DFT results

Q: What does r2SCAN + SOC give for positive charge carriers (holes) in Sc2In4O9 (#165)?
A: The Seebeck coefficient α for a doping density of 1e+18/cm³ at 900 K is 837 μV/K, the Seebeck coefficient α for a doping density of 1e+19/cm³ at 900 K is 638 μV/K, the Seebeck coefficient α for a doping density of 1e+20/cm³ at 900 K is 441 μV/K and the Seebeck coefficient α for a doping density of 1e+21/cm³ at 900 K is 247 μV/K.

Task: estimate the r2SCAN + SOC result for electrons in CaThBr6 (Pmma) (remark: The electrons are so heavy that they may hop rather than move in bands, which the calculation assumes).
Answer: Seebeck coefficient α for a doping density of 1e+18/cm³ at 900 K -805 μV/K, Seebeck coefficient α for a doping density of 1e+19/cm³ at 900 K -607 μV/K, Seebeck coefficient α for a doping density of 1e+20/cm³ at 900 K -408 μV/K and Seebeck coefficient α for a doping density of 1e+21/cm³ at 900 K -206 μV/K

Q: What does r2SCAN + SOC give for negative charge carriers (e⁻) in C3H4LiN7O (#2)?
A: The Seebeck coefficient α for a doping density of 1e+18/cm³ at 900 K is -698 μV/K, the Seebeck coefficient α for a doping density of 1e+19/cm³ at 900 K is -500 μV/K, the Seebeck coefficient α for a doping density of 1e+20/cm³ at 900 K is -302 μV/K and the Seebeck coefficient α for a doping density of 1e+21/cm³ at 900 K is -113 μV/K.

Task: estimate the r2SCAN + SOC result for negative charge carriers (e⁻) in Rb2BaMo2O8 (#166).
Answer: Seebeck coefficient α for a doping density of 1e+18/cm³ at 900 K -828 μV/K, Seebeck coefficient α for a doping density of 1e+19/cm³ at 900 K -630 μV/K, Seebeck coefficient α for a doping density of 1e+20/cm³ at 900 K -431 μV/K and Seebeck coefficient α for a doping density of 1e+21/cm³ at 900 K -234 μV/K

Task: estimate the HSE06 + SOC result for holes in AlSiP3 (Pnma).
Answer: Seebeck coefficient α for a doping density of 1e+18/cm³ at 900 K 481 μV/K, Seebeck coefficient α for a doping density of 1e+19/cm³ at 900 K 424 μV/K, Seebeck coefficient α for a doping density of 1e+20/cm³ at 900 K 229 μV/K and Seebeck coefficient α for a doping density of 1e+21/cm³ at 900 K 55 μV/K

Q: What does r2SCAN + SOC give for negative charge carriers (e⁻) in MgTi2O5 (#36)?
A: The Seebeck coefficient α for a doping density of 1e+18/cm³ at 900 K is -785 μV/K, the Seebeck coefficient α for a doping density of 1e+19/cm³ at 900 K is -587 μV/K, the Seebeck coefficient α for a doping density of 1e+20/cm³ at 900 K is -389 μV/K and the Seebeck coefficient α for a doping density of 1e+21/cm³ at 900 K is -194 μV/K.

Task: estimate the r2SCAN + SOC result for positive charge carriers (holes) in Ba2Cu3P4 (#72) (remark: The undoped crystal's own electrons and holes change the coefficient by 10 μV/K or more up to 10²¹ per cm³ at 300 K, up to 10²¹ at 600 K and up to 10²¹ at 900 K, and the second set's often at heavier doping and lower temperature too. Those values, of which some even have their sign reversed, hang on the overlap, and on giving electrons and holes the same relaxation time. r2SCAN can close a real gap. HSE06 gives these bands no gap).
Answer: Seebeck coefficient α for a doping density of 1e+18/cm³ at 900 K 1 μV/K, Seebeck coefficient α for a doping density of 1e+19/cm³ at 900 K 1 μV/K, Seebeck coefficient α for a doping density of 1e+20/cm³ at 900 K 0 μV/K and Seebeck coefficient α for a doping density of 1e+21/cm³ at 900 K -11 μV/K

Task: estimate the HSE06 + SOC result for negative charge carriers (e⁻) in InSe3 (#1).
Answer: Seebeck coefficient α for a doping density of 1e+18/cm³ at 900 K -607 μV/K, Seebeck coefficient α for a doping density of 1e+19/cm³ at 900 K -411 μV/K, Seebeck coefficient α for a doping density of 1e+20/cm³ at 900 K -221 μV/K and Seebeck coefficient α for a doping density of 1e+21/cm³ at 900 K -67 μV/K

Q: What does r2SCAN + SOC give for negative charge carriers (e⁻) in LaMgSn2 (#121) (remark: The undoped crystal's own electrons and holes change the coefficient by 10 μV/K or more up to 10²¹ per cm³ at 300 K, up to 10²¹ at 600 K and up to 10²¹ at 900 K, and the second set's often at heavier doping and lower temperature too. Those values, of which some even have their sign reversed, hang on the overlap, and on giving electrons and holes the same relaxation time. r2SCAN can close a real gap. HSE06 gives these bands no gap)?
A: The Seebeck coefficient α for a doping density of 1e+18/cm³ at 900 K is 17 μV/K, the Seebeck coefficient α for a doping density of 1e+19/cm³ at 900 K is 16 μV/K, the Seebeck coefficient α for a doping density of 1e+20/cm³ at 900 K is 15 μV/K and the Seebeck coefficient α for a doping density of 1e+21/cm³ at 900 K is 7 μV/K.

Q: What does r2SCAN + SOC give for holes in ZnAl2GeN4 (I-42m)?
A: The Seebeck coefficient α for a doping density of 1e+18/cm³ at 900 K is 850 μV/K, the Seebeck coefficient α for a doping density of 1e+19/cm³ at 900 K is 652 μV/K, the Seebeck coefficient α for a doping density of 1e+20/cm³ at 900 K is 454 μV/K and the Seebeck coefficient α for a doping density of 1e+21/cm³ at 900 K is 262 μV/K.

Q: What does r2SCAN + SOC give for holes in alpha-V2O5 (Pmmn)?
A: The Seebeck coefficient α for a doping density of 1e+18/cm³ at 900 K is 847 μV/K, the Seebeck coefficient α for a doping density of 1e+19/cm³ at 900 K is 648 μV/K, the Seebeck coefficient α for a doping density of 1e+20/cm³ at 900 K is 450 μV/K and the Seebeck coefficient α for a doping density of 1e+21/cm³ at 900 K is 256 μV/K.

Q: What does r2SCAN + SOC give for negative charge carriers (e⁻) in BaInTaO5 (#15)?
A: The Seebeck coefficient α for a doping density of 1e+18/cm³ at 900 K is -549 μV/K, the Seebeck coefficient α for a doping density of 1e+19/cm³ at 900 K is -352 μV/K and the Seebeck coefficient α for a doping density of 1e+20/cm³ at 900 K is -169 μV/K.

Q: What does r2SCAN + SOC give for negative charge carriers (e⁻) in Li4WO5 (#2)?
A: The Seebeck coefficient α for a doping density of 1e+18/cm³ at 900 K is -821 μV/K, the Seebeck coefficient α for a doping density of 1e+19/cm³ at 900 K is -622 μV/K, the Seebeck coefficient α for a doping density of 1e+20/cm³ at 900 K is -424 μV/K and the Seebeck coefficient α for a doping density of 1e+21/cm³ at 900 K is -224 μV/K.

Task: estimate the HSE06 + SOC result for holes in Y2TiMoO8 (I-4).
Answer: Seebeck coefficient α for a doping density of 1e+18/cm³ at 900 K 861 μV/K, Seebeck coefficient α for a doping density of 1e+19/cm³ at 900 K 662 μV/K, Seebeck coefficient α for a doping density of 1e+20/cm³ at 900 K 464 μV/K and Seebeck coefficient α for a doping density of 1e+21/cm³ at 900 K 265 μV/K

Task: estimate the HSE06 + SOC result for electrons in YGaTe3 (Ama2).
Answer: Seebeck coefficient α for a doping density of 1e+18/cm³ at 900 K -500 μV/K, Seebeck coefficient α for a doping density of 1e+19/cm³ at 900 K -341 μV/K, Seebeck coefficient α for a doping density of 1e+20/cm³ at 900 K -182 μV/K and Seebeck coefficient α for a doping density of 1e+21/cm³ at 900 K -77 μV/K

Q: What does HSE06 + SOC give for positive charge carriers (holes) in TaS3 (#11)?
A: The Seebeck coefficient α for a doping density of 1e+18/cm³ at 900 K is -54 μV/K, the Seebeck coefficient α for a doping density of 1e+19/cm³ at 900 K is 101 μV/K, the Seebeck coefficient α for a doping density of 1e+20/cm³ at 900 K is 315 μV/K and the Seebeck coefficient α for a doping density of 1e+21/cm³ at 900 K is 134 μV/K.